DFT results

| Crystal | Symmetry | Theory | Unit cell volume (hexagonal axes) [Å³] | Number of atoms in the cell |
|---|---|---|---|---|
| PdSnSe2 | R-3m, #166 | GGA-PBEsol | 249.1 | 12 |